{"formula": "Fr2VS2", "sg": "Ibam", "xc": "r²SCAN+rVV10 shifted to the HSE06 gap", "refractive index for 589 nm light polarised parallel to the a-axis": 2.04, "index of refraction for b-polarized light (589 nm)": 2.06, "refractive index along the c axis at 589 nm": 2.54}
{"formula": "BaCoF5", "sg": "C2/m", "xc": "r²SCAN+U shifted to the HSE06 gap", "index of refraction at 589 nm along a principal axis tilted 50° from a": 1.60, "index of refraction for b-polarized light (589 nm)": 1.61, "refractive index (589 nm, 30° from c)": 1.72}
{"formula": "Co4Ge4In2Sr", "sg": "I-42m", "xc": "r²SCAN shifted to the HSE06 gap", "ordinary-ray index of refraction at a wavelength of 589 nm": 4.40, "refractive index along the c axis at 589 nm": 4.68}
{"formula": "KGd2CuSe4", "sg": "Cmcm", "xc": "r²SCAN+rVV10 shifted to the HSE06 gap", "refractive index for 589 nm light polarised parallel to the a-axis": 2.81, "index of refraction for b-polarized light (589 nm)": 2.74, "refractive index along the c axis at 589 nm": 2.86}
{"formula": "C6H4AgNO2", "sg": "P21/c", "xc": "r²SCAN+rVV10 shifted to the HSE06 gap", "index of refraction at 589 nm along a principal axis tilted 16° from a": 1.69, "index of refraction for b-polarized light (589 nm)": 2.00, "refractive index (589 nm, 17° from c)": 2.05}
{"formula": "TiSnF6", "sg": "C2/m", "xc": "r²SCAN shifted to the HSE06 gap", "refractive index (589 nm, 14° from c)": 1.70, "index of refraction for b-polarized light (589 nm)": 1.71, "index of refraction at 589 nm along a principal axis tilted 48° from a": 1.72}
{"formula": "K5PdO2I", "sg": "P4/mmm", "xc": "r²SCAN+rVV10 shifted to the HSE06 gap", "ordinary-ray index of refraction at a wavelength of 589 nm": 2.16, "refractive index along the c axis at 589 nm": 1.91}
{"formula": "SrYCuTe2S", "sg": "Cmcm", "xc": "r²SCAN+rVV10 shifted to the HSE06 gap", "refractive index for 589 nm light polarised parallel to the a-axis": 3.25, "index of refraction for b-polarized light (589 nm)": 3.31, "refractive index along the c axis at 589 nm": 3.06}